Compound & Space group & System & Method & Result \\
\hline
TiS & P$\bar{6}$m2 & Te-for-S substitution (Te$_{S}$), 1 in every 27 substituted & DFT (r2SCAN) & density of states N(E) averaged over approximately E$_{F}$ ± 0.4 eV 0.288 states/eV per atom \\
Ga$_{6}$Sb$_{5}$N & P31m & - & DFT (r2SCAN) & density of states N(E) averaged over approximately E$_{F}$ ± 0.4 eV 0.061 states/eV per atom; GaN–GaSb mixing energy (P63mc endmembers as reference) 137.6 meV/atom \\
EuMg2Ge2 & Fmmm & - & DFT (PBEsol) & density of states N(E) averaged over approximately E$_{F}$ ± 0.4 eV 1.334 states/eV per atom; spin polarization P close to the Fermi level 72.42 %; highest spin magnetic moment among all atomic sites 6.561 μB \\
anti-CdI2-type Ti2O & P-3m1 & P substituting for O, 1 in 9 & hybrid DFT (HSE06) & density of states N(E) averaged over approximately E$_{F}$ ± 0.4 eV 0.257 states/eV per atom \\
orthorhombic CuLa$_{2}$O$_{4}$ & - & under +0.75% shear between [001] and [100] & DFT (PBEsol) & density of states N(E) averaged over approximately E$_{F}$ ± 0.4 eV 0.157 states/eV per atom; total energy per atom referenced to zero strain 0.224 meV/atom; shearing stress 0.704 GPa \\
Rh$_{2}$Ti$_{2}$La & I4/mmm & Ba-for-La substitution (Ba$_{La}$), 1 in every 5 substituted & hybrid DFT (HSE06) & density of states N(E) averaged over approximately E$_{F}$ ± 0.4 eV 0.729 states/eV per atom \\
Ga$_{7}$N$_{2}$As$_{3}$Sb$_{2}$ & R3m & external pressure of 0.5 GPa & hybrid DFT (HSE06) & density of states N(E) averaged over approximately E$_{F}$ ± 0.4 eV 0.091 states/eV per atom \\
Sn$_{4}$Ru$_{4}$Sr$_{3}$ & I$\bar{4}$2m & neutral Ru monovacancy (V$_{Ru}$), cell size N$_{atoms}$ = 33 & DFT (PBEsol) & density of states N(E) averaged over approximately E$_{F}$ ± 0.4 eV 0.675 states/eV per atom \\
Ba4Rh2AgAuN2 & I4/mmm & - & hybrid DFT (HSE06) & density of states N(E) averaged over approximately E$_{F}$ ± 0.4 eV 0.340 states/eV per atom \\
AuTi$_{3}$C & Pm$\bar{3}$m & - & MS-B86bl & density of states N(E) averaged over approximately E$_{F}$ ± 0.4 eV 0.586 states/eV per atom \\
Nb2Pd & I4/mcm & - & DFT-LDA & density of states N(E) averaged over approximately E$_{F}$ ± 0.4 eV 1.013 states/eV per atom \\
Sc$_{3}$SiC & Pm$\bar{3}$m & Ni-for-Si substitution (Ni$_{Si}$), 1 in every 7 substituted & DFT (PBEsol) & density of states N(E) averaged over approximately E$_{F}$ ± 0.4 eV 0.445 states/eV per atom \\